When a (100) slab of Ga₂AlBi₃ in I4̄m2, #119 (d_slab = 9.0 Å) is calculated with PBEsol, the calculated band gap Eg is 0.17 eV.
When Pb₄SeBr₆ in Cm, #8 is calculated with G0W0 with spin-orbit coupling, the calculated band gap Eg is 2.69 eV. When Pb4SeBr6 (Imm2) is measured, the optical gap is 1.6 eV (reflection spectra).